Computed values

r²SCAN predicts that TiPdSb (titanium palladium antimonide) [Pnma] has an on-site magnetic moment m_Ti of 0.88 Bohr magnetons and an on-site magnetic moment m_Sb of -0.05 Bohr magnetons.
HSE gives In2Al3P2Sb3 [R3m] an atomic volume of 27.7 A^3/atom.